Experimentally, Ni0.8Co0.2 (alloy, fcc, Fm-3m) has a saturation magnetisation of 0.91 T. Within r2SCAN meta-GGA, Ni₄Co [R-3m, No. 166] is found to have a magnetisation of 1.06 T and a spin polarisation at Fermi level of -76 %.

Within HSE06+SOC, Bi₃Sr₂ [Pnna, No. 52] is found to have a undoped carriers of each sign (300 K) of 9.5e+20 per cm³, a undoped carriers of each sign (600 K) of 9.8e+20 per cm³ and a undoped carriers of each sign (900 K) of 1e+21 per cm³.

Au₂Na₂K [P4₂/mnm, No. 136] was studied in r2SCAN meta-GGA, where its phonon-limited resistivity at 300 K equals 20 μΩ cm.

Within r2SCAN meta-GGA, Zr3Ni4Al2 [C2/m] is found to have a shear modulus of 45.7 GPa, a Young's modulus of 124 GPa, a Poisson ratio of 0.36, a density of 6.65 g/cm³, a hydrostatic bulk modulus of 143 GPa and a universal anisotropy index of 1.2.